film of P4₂/mnm TiO₂(110) on P3₂21 SiO₂(101̄0), lattice match 3 | r2SCAN+rVV10 with HSE06 band edges | VBM of the film relative to the substrate 1.18 eV | CBM of the film relative to the substrate -3.31 eV
film of I4/mmm Ba₄As₂O(001) on R3̄m Sb₂Te₃(0001) | r2SCAN+rVV10 with HSE06 band edges | VBM of the film relative to the substrate 0.0638 eV | CBM of the film relative to the substrate 0.985 eV
film of P3̄m1 MgI₂(0001) on R3̄ Zn₂SiO₄(112̄0) | r2SCAN+rVV10 with HSE06 band edges | VBM of the film relative to the substrate 1.90 eV | CBM of the film relative to the substrate 1.19 eV
film of I4₁/amd TiO₂(112) on Pm3̄m SrTiO₃(100) | r2SCAN+rVV10 with HSE06 band edges | VBM of the film relative to the substrate -0.332 eV | CBM of the film relative to the substrate -0.0753 eV; vs measured: the interface of SrTiO3 with TiO2 (anatase): valence band offset 0.2 eV (TiO2's edge is the higher)
film of P4̄m2 InGaAs₂(100) [zincblende (110)] on F4̄3m GaAs(110) | r2SCAN+rVV10 with HSE06 band edges | VBM of the film relative to the substrate 0.139 eV | CBM of the film relative to the substrate -0.607 eV
Fm-3m LiBr(110) on Pbcm PbO(100) | r2SCAN+rVV10 with HSE06 band edges | VBM of the film relative to the substrate -1.83 eV | CBM of the film relative to the substrate 1.40 eV
film of Pca2₁ HfO₂(100) on P4₁2₁2 SiO₂(001) | r2SCAN+rVV10 with HSE06 band edges | VBM of the film relative to the substrate 1.60 eV | CBM of the film relative to the substrate 0.09 eV
film of Pnma LaLuO₃(100) on P4₂/mnm MnF₂(100) | r2SCAN+rVV10 with HSE06 band edges | VBM of the film relative to the substrate 0.0927 eV | CBM of the film relative to the substrate 1.83 eV
film of R3̄m NaLuS₂(0001) on R3̄m RbDyO₂(0001), lattice match 2 | r2SCAN+rVV10 with HSE06 band edges (remark: 4f levels left out) | VBM of the film relative to the substrate 0.668 eV | CBM of the film relative to the substrate -1.12 eV
film of R3̄m Ba₃V₂O₈(011̄2) on F4̄3m GaN(110) | r2SCAN+rVV10 with HSE06 band edges | VBM of the film relative to the substrate -2.50 eV | CBM of the film relative to the substrate -0.16 eV
film of P4̄m2 HgCdTe₂(001) [zincblende (100)] on P4/nmm ThOSe(001) | r2SCAN+rVV10 with HSE06 band edges | VBM of the film relative to the substrate 1.28 eV | CBM of the film relative to the substrate 0.40 eV
C2/c Y2MoO6(010) on P-43m Cu3VSe4(110) | r2SCAN+rVV10 with HSE06 band edges | VBM of the film relative to the substrate -2.62 eV | CBM of the film relative to the substrate -0.98 eV
film of P3̄m1 Nd₂O₂Se(0001) on P4/mmm K₂PdCl₄(100), lattice match 2 | r2SCAN+rVV10 with HSE06 band edges (remark: 4f levels left out) | VBM of the film relative to the substrate 2.46 eV | CBM of the film relative to the substrate 2.40 eV
film of Fm3̄m PbSe(100) on C2/c Li₃TaO₄(001) | r2SCAN+rVV10 with HSE06 band edges | VBM of the film relative to the substrate 3.00 eV | CBM of the film relative to the substrate -2.85 eV
film of Cmcm TlI(001) on Fm3̄m NaI(110) | r2SCAN+rVV10 with HSE06 band edges | VBM of the film relative to the substrate 0.775 eV | CBM of the film relative to the substrate -1.44 eV
film of R3̄m NaN₃(011̄2) on F4̄3m ZnS(100) | r2SCAN+rVV10 with HSE06 band edges | VBM of the film relative to the substrate -1.12 eV | CBM of the film relative to the substrate 0.71 eV
C2/c Nb2O5(100) on Fm-3m Xe(111) | r2SCAN+rVV10 with HSE06 band edges | VBM of the film relative to the substrate -0.590 eV | CBM of the film relative to the substrate -3.45 eV
F-43m GaP(110) on Fm-3m ThO2(110) | r2SCAN+rVV10 with HSE06 band edges | VBM of the film relative to the substrate 2.91 eV | CBM of the film relative to the substrate -0.91 eV
film of P4₂/mnm SnO₂(100) on R3̄m RbLaO₂(101̄4) | r2SCAN+rVV10 with HSE06 band edges | VBM of the film relative to the substrate -2.54 eV | CBM of the film relative to the substrate -4.43 eV
film of P4₂/nmc HfO₂(101) on Fm3̄m ZrO₂(111) | r2SCAN+rVV10 with HSE06 band edges | VBM of the film relative to the substrate -0.322 eV | CBM of the film relative to the substrate 0.987 eV
film of R3̄m Bi₂Te₂S(0001) on I4/mcm BaTe₂(100) | r2SCAN+rVV10 with HSE06 band edges | VBM of the film relative to the substrate -0.766 eV | CBM of the film relative to the substrate -1.61 eV
film of R3̄m MgB₉N(0001) on P6₃/mmc WS₂(0001) | r2SCAN+rVV10 with HSE06 band edges | VBM of the film relative to the substrate 0.0368 eV | CBM of the film relative to the substrate 0.886 eV
film of F4̄3m AlSb(110) on P4̄m2 InGaSb₂(100) [zincblende (110)], lattice match 3 | r2SCAN+rVV10 with dielectric-dependent hybrid r2SCAN band edges (remark: this method missed its lab check) | VBM of the film relative to the substrate -0.64 eV | CBM of the film relative to the substrate 0.99 eV
film of Pbca HfO₂(001) on I23 Bi₁₂SiO₂₀(100) | r2SCAN+rVV10 with HSE06 band edges | VBM of the film relative to the substrate -1.28 eV
film of F4̄3m ScPdSb(110) on F4̄3m CdTe(110) | r2SCAN+rVV10 with HSE06 band edges | VBM of the film relative to the substrate 1.44 eV | CBM of the film relative to the substrate 0.545 eV
P-4m2 InGaAs2(112) [zincblende (110)] on P-3m1 CaMg2N2(10-11) | r2SCAN+rVV10 with HSE06 band edges | VBM of the film relative to the substrate 0.38 eV | CBM of the film relative to the substrate -2.37 eV
film of Pnma GdScO₃(110) on P6₃/mmc WSe₂(0001) | r2SCAN+rVV10 with HSE06 band edges (remark: 4f levels left out) | VBM of the film relative to the substrate -1.17 eV | CBM of the film relative to the substrate 3.69 eV
I-42d CuAlS2(110) on Pnma GeSe(001) | r2SCAN+rVV10 with HSE06 band edges | VBM of the film relative to the substrate -0.72 eV | CBM of the film relative to the substrate 1.08 eV
film of Pnma SrHfO₃(001) on I4̄2d CuInSe₂(110) | r2SCAN+rVV10 with HSE06 band edges | VBM of the film relative to the substrate -2.68 eV | CBM of the film relative to the substrate 2.32 eV
Fm-3m Mg2Si(110) on Ama2 Sr2GeSe4(100) | r2SCAN+rVV10 with HSE06 band edges | VBM of the film relative to the substrate 2.38 eV | CBM of the film relative to the substrate 0.29 eV
Pm-3m ScF3(100) on Pm-3m BaSnO3(100) | r2SCAN+rVV10 with HSE06 band edges | VBM of the film relative to the substrate -5.85 eV | CBM of the film relative to the substrate 0.36 eV
film of P4̄m2 AlInP₂(112) [zincblende (110)] on R3̄m AgScO₂(0001) | r2SCAN+rVV10 with HSE06 band edges | VBM of the film relative to the substrate 1.14 eV | CBM of the film relative to the substrate -0.20 eV